[DFT-HSE06] olivine LiFeAsO4 (space group Pnma): calculated direct band gap = 2.81 eV
[DFT-HSE06] C14H11Br2Cu2N5 (space group P-1): calculated direct band gap = 1.55 eV, calculated fundamental gap including spin–orbit effects = 1.55 eV
[GW (G0W0 from r2SCAN)] SbB3O6 (space group C2): calculated direct band gap = 7.13 eV, quasiparticle renormalization factor Z at the VBM = 0.81, Z(CBM) = 0.84, calculated fundamental gap including spin–orbit effects = 6.53 eV, calculated direct gap E_g,dir with spin-orbit coupling included = 7.08 eV
[DFT-HSE06] HfRb2Br4Cl2 (space group C2/m): calculated direct band gap = 4.35 eV, calculated fundamental gap including spin–orbit effects = 4.28 eV, calculated direct gap E_g,dir with spin-orbit coupling included = 4.28 eV
[DFT-HSE06] AlEuF6 (space group Fm-3m): calculated direct band gap = 5.27 eV
[DFT (LDA)] Sn3MgCs2Se8 (space group P212121): calculated direct band gap = 0.95 eV [experiment: band gap 1.92 eV (orthorhombic)]
[DFT-HSE06] K3Mn2Br5Cl2 (space group I4/mmm): calculated direct band gap = 4.84 eV
[DFT-HSE06] VTl2F4 (space group I4/mmm): calculated direct band gap = 1.65 eV, calculated fundamental gap including spin–orbit effects = 1.43 eV
[DFT-HSE06] Ga3N2O2F11 (space group P21/c): calculated direct band gap = 5.35 eV
[DFT-HSE06] LiInAl2Cl8 (space group P-3m1): calculated direct band gap = 5.39 eV, calculated fundamental gap including spin–orbit effects = 5.28 eV
[DFT-HSE06] NaNpWO8S (space group C2): calculated direct band gap = 3.12 eV
[DFT-HSE06] GaCoNa2O4 (space group R-3m): calculated direct band gap = 4.38 eV, calculated fundamental gap including spin–orbit effects = 4.25 eV